First-principles data

r2SCAN+rVV10 gives TlCeTeS (R3m) a m_h (∥ ab) of 37 m₀.